DFT results

crystal	space group	theory	conduction-band-edge spin splitting calculated with HSE06 [meV]	CBM k-linear spin-splitting strength (HSE06+SOC) [eV Å]	relative weight of the Rashba component in the HSE06 conduction-band-edge spin texture [%]	valley splitting at the valence band maximum (HSE06) [meV]	difference between the minimum direct gap and the fundamental gap (HSE06+SOC) [eV]
tetragonal Th2COTe	I-4m2	HSE06 with spin-orbit coupling	0.000	0.01	0.00	0.000	0.11